First-principles data

LaHfAu2Ga2 (P-6m2)
functional: r2SCAN
EFG Vzz (Ga): 7.49 ×10²¹ V/m²
gallium electric field gradient (EFG) asymmetry parameter: 0.00
Ga NQCC (absolute value): 31.0 MHz
highest nuclear quadrupole resonance frequency of gallium: 15.5 MHz

Ba2PrRuO6 (C2/m)
functional: r2SCAN
EFG Vzz (Ba): -3.05 ×10²¹ V/m²
barium electric field gradient (EFG) asymmetry parameter: 0.73
Ba NQCC (absolute value): 17.4 MHz
highest nuclear quadrupole resonance frequency of barium: 9.44 MHz
EFG Vzz (Ru): 0.32 ×10²¹ V/m²
ruthenium electric field gradient (EFG) asymmetry parameter: 0.15

Ce2Cu2O2TeSe (P4mm)
functional: r2SCAN
EFG Vzz (Cu): 0.82 ×10²¹ V/m²
copper electric field gradient (EFG) asymmetry parameter: 0.36
Cu NQCC (absolute value): 4.38 MHz
highest nuclear quadrupole resonance frequency of copper: 2.24 MHz
EFG Vzz (O): -0.60 ×10²¹ V/m²
oxygen electric field gradient (EFG) asymmetry parameter: 0.45

Li2Ag2MgCl6 (C2/m)
functional: r2SCAN
EFG Vzz (Li): 0.031 ×10²¹ V/m²
lithium electric field gradient (EFG) asymmetry parameter: 0.35
Li NQCC (absolute value): 0.030 MHz
highest nuclear quadrupole resonance frequency of lithium: 0.015 MHz
EFG Vzz (Ag): -3.19 ×10²¹ V/m²
silver electric field gradient (EFG) asymmetry parameter: 0.48

HfNbAs (Pnma)
functional: r2SCAN
EFG Vzz (Hf): 4.89 ×10²¹ V/m²
hafnium electric field gradient (EFG) asymmetry parameter: 0.69
Hf NQCC (absolute value): 398 MHz
highest nuclear quadrupole resonance frequency of hafnium: 81.0 MHz
EFG Vzz (Nb): -5.33 ×10²¹ V/m²
niobium electric field gradient (EFG) asymmetry parameter: 0.39

Ba2Pt2Ga (C2/c)
functional: r2SCAN
EFG Vzz (Ba): 14.1 ×10²¹ V/m²
barium electric field gradient (EFG) asymmetry parameter: 1
Ba NQCC (absolute value): 80.7 MHz
highest nuclear quadrupole resonance frequency of barium: 46.6 MHz
EFG Vzz (Ga): -2.91 ×10²¹ V/m²
gallium electric field gradient (EFG) asymmetry parameter: 0.29

C14H14BrN (P-1)
functional: r2SCAN+rVV10
EFG Vzz (N): -8.04 ×10²¹ V/m²
nitrogen electric field gradient (EFG) asymmetry parameter: 0.07
N NQCC (absolute value): 3.97 MHz
highest nuclear quadrupole resonance frequency of nitrogen: 3.05 MHz
EFG Vzz (Br): 73.0 ×10²¹ V/m²
bromine electric field gradient (EFG) asymmetry parameter: 0.13

ZrMo2O8 (C2/c)
functional: r2SCAN
EFG Vzz (Zr): 4.08 ×10²¹ V/m²
zirconium electric field gradient (EFG) asymmetry parameter: 0.41
Zr NQCC (absolute value): 17.4 MHz
highest nuclear quadrupole resonance frequency of zirconium: 5.06 MHz
EFG Vzz (Mo): -14.8 ×10²¹ V/m²
molybdenum electric field gradient (EFG) asymmetry parameter: 0.72

Ca4MgZn (F-43m)
functional: r2SCAN
EFG Vzz (Zn): 4.25 ×10²¹ V/m²
zinc electric field gradient (EFG) asymmetry parameter: 0.00
Zn NQCC (absolute value): 12.5 MHz
highest nuclear quadrupole resonance frequency of zinc: 3.76 MHz

SrMg3Al2 (C2/m)
functional: r2SCAN
EFG Vzz (Sr): 1.33 ×10²¹ V/m²
strontium electric field gradient (EFG) asymmetry parameter: 0.66
Sr NQCC (absolute value): 9.80 MHz
highest nuclear quadrupole resonance frequency of strontium: 1.57 MHz

La3Rh2Ga3 (C2/m)
functional: r2SCAN
EFG Vzz (Rh): 21.8 ×10²¹ V/m²
rhodium electric field gradient (EFG) asymmetry parameter: 0.42

FrGdZnPo3 (Cmcm)
functional: r2SCAN+rVV10
EFG Vzz (Fr): 8.60 ×10²¹ V/m²
francium electric field gradient (EFG) asymmetry parameter: 0.49
EFG Vzz (Gd): 4.64 ×10²¹ V/m²
gadolinium electric field gradient (EFG) asymmetry parameter: 0.36
Gd NQCC (absolute value): 143 MHz
highest nuclear quadrupole resonance frequency of gadolinium: 72.8 MHz

KPuVBr6 (P-31c)
functional: r2SCAN+U
EFG Vzz (K): -0.52 ×10²¹ V/m²
potassium electric field gradient (EFG) asymmetry parameter: 0.21
K NQCC (absolute value): 0.751 MHz
highest nuclear quadrupole resonance frequency of potassium: 0.378 MHz
EFG Vzz (V): -0.189 ×10²¹ V/m²
vanadium electric field gradient (EFG) asymmetry parameter: 0.82

LiPaS3 (C2/m)
functional: r2SCAN+rVV10
EFG Vzz (Li): 0.029 ×10²¹ V/m²
lithium electric field gradient (EFG) asymmetry parameter: 0.35
Li NQCC (absolute value): 0.028 MHz
highest nuclear quadrupole resonance frequency of lithium: 0.015 MHz
EFG Vzz (Pa): 10.6 ×10²¹ V/m²
protactinium electric field gradient (EFG) asymmetry parameter: 0.04

RbTlCuBr6 (P1)
functional: r2SCAN+U+rVV10
EFG Vzz (Cu): 13.5 ×10²¹ V/m²
copper electric field gradient (EFG) asymmetry parameter: 0.62
Cu NQCC (absolute value): 71.7 MHz
highest nuclear quadrupole resonance frequency of copper: 38.0 MHz

CaYPd4Sn2 (P-6m2)
functional: r2SCAN
EFG Vzz (Ca): -1.82 ×10²¹ V/m²
calcium electric field gradient (EFG) asymmetry parameter: 0.00
Ca NQCC (absolute value): 1.80 MHz
highest nuclear quadrupole resonance frequency of calcium: 0.385 MHz
EFG Vzz (Y): -4.41 ×10²¹ V/m²
yttrium electric field gradient (EFG) asymmetry parameter: 0.00

Mn2RhPt (P4/mmm)
functional: r2SCAN
EFG Vzz (Mn): -1.38 ×10²¹ V/m²
Mn NQCC (absolute value): 11.0 MHz
highest nuclear quadrupole resonance frequency of manganese: 3.29 MHz
EFG Vzz (Rh): 2.80 ×10²¹ V/m²
rhodium electric field gradient (EFG) asymmetry parameter: 0.00

Hf6In2S (Fm-3m)
functional: r2SCAN
EFG Vzz (Hf): -26.3 ×10²¹ V/m²
hafnium electric field gradient (EFG) asymmetry parameter: 0.00
Hf NQCC (absolute value): 2146 MHz
highest nuclear quadrupole resonance frequency of hafnium: 460 MHz
EFG Vzz (In): 0.00 ×10²¹ V/m²
EFG Vzz (S): 0.00 ×10²¹ V/m²

Rb2BiNpSe4 (P2/m)
functional: r2SCAN+rVV10
EFG Vzz (Bi): -6.42 ×10²¹ V/m²
bismuth electric field gradient (EFG) asymmetry parameter: 0.95
Bi NQCC (absolute value): 65.6 MHz
highest nuclear quadrupole resonance frequency of bismuth: 10.1 MHz

Cs2Cd3ScF12 (R-3m)
functional: r2SCAN
EFG Vzz (Cs): -1.80 ×10²¹ V/m²
cesium electric field gradient (EFG) asymmetry parameter: 0.00
Cs NQCC (absolute value): 0.150 MHz
highest nuclear quadrupole resonance frequency of cesium: 0.032 MHz
EFG Vzz (Cd): -3.43 ×10²¹ V/m²
cadmium electric field gradient (EFG) asymmetry parameter: 0.41

CsYCdSe3 (Cmcm)
functional: r2SCAN+rVV10
EFG Vzz (Cs): 5.30 ×10²¹ V/m²
cesium electric field gradient (EFG) asymmetry parameter: 0.15
Cs NQCC (absolute value): 0.439 MHz
highest nuclear quadrupole resonance frequency of cesium: 0.094 MHz
EFG Vzz (Y): 3.99 ×10²¹ V/m²
yttrium electric field gradient (EFG) asymmetry parameter: 0.37

YMg4Au (P-62m)
functional: r2SCAN
EFG Vzz (Y): 3.59 ×10²¹ V/m²
yttrium electric field gradient (EFG) asymmetry parameter: 0.78

Ti6NbSb (Amm2)
functional: r2SCAN
EFG Vzz (Nb): 4.70 ×10²¹ V/m²
niobium electric field gradient (EFG) asymmetry parameter: 0.93
Nb NQCC (absolute value): 36.3 MHz
highest nuclear quadrupole resonance frequency of niobium: 5.61 MHz
EFG Vzz (Sb): 3.60 ×10²¹ V/m²
antimony electric field gradient (EFG) asymmetry parameter: 0.58

Ca2FeGe2 (C2/m)
functional: r2SCAN
EFG Vzz (Fe): 1.73 ×10²¹ V/m²
iron electric field gradient (EFG) asymmetry parameter: 0.84

Y2ScAg (Imm2)
functional: r2SCAN
EFG Vzz (Sc): 3.54 ×10²¹ V/m²
scandium electric field gradient (EFG) asymmetry parameter: 0.02
Sc NQCC (absolute value): 18.8 MHz
highest nuclear quadrupole resonance frequency of scandium: 4.04 MHz
EFG Vzz (Ag): -4.87 ×10²¹ V/m²
silver electric field gradient (EFG) asymmetry parameter: 0.16

NbIrP (Pnma)
functional: r2SCAN
EFG Vzz (Nb): -7.65 ×10²¹ V/m²
niobium electric field gradient (EFG) asymmetry parameter: 0.31
Nb NQCC (absolute value): 59.2 MHz
highest nuclear quadrupole resonance frequency of niobium: 9.78 MHz
EFG Vzz (P): -2.45 ×10²¹ V/m²
phosphorus electric field gradient (EFG) asymmetry parameter: 0.32

SrNiGa4 (Cmcm)
functional: r2SCAN
EFG Vzz (Sr): 3.39 ×10²¹ V/m²
strontium electric field gradient (EFG) asymmetry parameter: 0.53
Sr NQCC (absolute value): 25.0 MHz
highest nuclear quadrupole resonance frequency of strontium: 4.07 MHz
EFG Vzz (Ni): -1.33 ×10²¹ V/m²
nickel electric field gradient (EFG) asymmetry parameter: 0.36

LaAlNpO6 (P-31c)
functional: r2SCAN+U
EFG Vzz (La): -9.70 ×10²¹ V/m²
lanthanum electric field gradient (EFG) asymmetry parameter: 0.00
La NQCC (absolute value): 48.3 MHz
highest nuclear quadrupole resonance frequency of lanthanum: 10.4 MHz
EFG Vzz (Al): -0.111 ×10²¹ V/m²
aluminum electric field gradient (EFG) asymmetry parameter: 0.00

Ba2Mg3AgGe4 (P-4m2)
functional: r2SCAN
EFG Vzz (Ba): -1.83 ×10²¹ V/m²
barium electric field gradient (EFG) asymmetry parameter: 0.91
Ba NQCC (absolute value): 10.4 MHz
highest nuclear quadrupole resonance frequency of barium: 5.90 MHz
EFG Vzz (Ag): 1.88 ×10²¹ V/m²
silver electric field gradient (EFG) asymmetry parameter: 0.00

Hf5O2N5 (C2/m)
functional: r2SCAN
EFG Vzz (O): -2.46 ×10²¹ V/m²
oxygen electric field gradient (EFG) asymmetry parameter: 0.62
O NQCC (absolute value): 1.52 MHz
highest nuclear quadrupole resonance frequency of oxygen: 0.429 MHz

Y3AuGa3Ge2 (P-62m)
functional: r2SCAN
EFG Vzz (Ge): -12.6 ×10²¹ V/m²
germanium electric field gradient (EFG) asymmetry parameter: 0.00
Ge NQCC (absolute value): 59.9 MHz
highest nuclear quadrupole resonance frequency of germanium: 9.98 MHz

Sr2LaFe2O7 (I4/mmm)
functional: r2SCAN+U
EFG Vzz (Sr): -3.70 ×10²¹ V/m²
strontium electric field gradient (EFG) asymmetry parameter: 0.00
Sr NQCC (absolute value): 27.3 MHz
highest nuclear quadrupole resonance frequency of strontium: 4.54 MHz
EFG Vzz (La): 0.27 ×10²¹ V/m²
lanthanum electric field gradient (EFG) asymmetry parameter: 0.00